First-principles data

crystal, symmetry, theory, result
Ga1 Ir1 Mn1 O6, "C2/c, no. 15", r²SCAN+U, number of electrons in occupied 3d states per Mn atom 4.8; occupied Mn 3d band centre relative to the VBM -3.98 eV; number of electrons in occupied 4s states per Ga atom 0.5; occupied Ga 4s band centre relative to the VBM -6.48 eV; number of electrons in occupied 4p states per Ga atom 0.6; occupied Ga 4p band centre relative to the VBM -5.08 eV
C16H14N4O4, "P21/c, no. 14", r²SCAN+rVV10, number of electrons in occupied 2p states per C atom 2.6; occupied C 2p band centre relative to the VBM -4.51 eV; number of electrons in occupied 1s states per H atom 0.6; occupied H 1s band centre relative to the VBM -5.36 eV; number of electrons in occupied 2p states per O atom 4.7; occupied O 2p band centre relative to the VBM -2.88 eV
Cu1 Dy1 O1 Se1, "P4/nmm, no. 129", r2SCAN meta-GGA, number of electrons in occupied 5d states per Dy atom 1.3; occupied Dy 5d band centre relative to the VBM -4.51 eV; number of electrons in occupied 3d states per Cu atom 9.8; occupied Cu 3d band centre relative to the VBM -2.11 eV; number of electrons in occupied 2p states per O atom 4.9; occupied O 2p band centre relative to the VBM -4.16 eV
In2 Pd3 Sc3 Sn1, "Amm2, no. 38", r2SCAN meta-GGA, number of electrons in occupied 5p states per In atom 2.5; occupied In 5p band centre relative to EF -2.51 eV; number of electrons in occupied 5s states per Sn atom 1.4; occupied Sn 5s band centre relative to EF -7.96 eV; number of electrons in occupied 5p states per Sn atom 3.0; occupied Sn 5p band centre relative to EF -3.08 eV
Ir1 Rh1 Y1 Zr1, "P4mm, no. 99", r2SCAN meta-GGA, number of electrons in occupied 5d states per Ir atom 8.1; occupied Ir 5d band centre relative to EF -3.20 eV
Bi6 Cl3 F1 O7, "Pnma, no. 62", r2SCAN meta-GGA, number of electrons in occupied 6s states per Bi atom 1.8; occupied Bi 6s band centre relative to the VBM -8.07 eV; number of electrons in occupied 6p states per Bi atom 1.3; occupied Bi 6p band centre relative to the VBM -3.30 eV; number of electrons in occupied 2p states per O atom 5.0; occupied O 2p band centre relative to the VBM -2.30 eV
Zr4Fe3Al16, P4/mmm, r2SCAN meta-GGA, number of electrons in occupied 4d states per Zr atom 3.4; occupied Zr 4d band centre relative to EF -2.65 eV; number of electrons in occupied 3d states per Fe atom 7.2; occupied Fe 3d band centre relative to EF -1.84 eV; number of electrons in occupied 3p states per Al atom 2.1; occupied Al 3p band centre relative to EF -3.74 eV
B6 Co1 Zr2, "Pbam, no. 55", r2SCAN meta-GGA, number of electrons in occupied 4d states per Zr atom 2.9; occupied Zr 4d band centre relative to EF -4.06 eV; number of electrons in occupied 3d states per Co atom 7.7; occupied Co 3d band centre relative to EF -2.71 eV; number of electrons in occupied 2p states per B atom 2.5; occupied B 2p band centre relative to EF -5.16 eV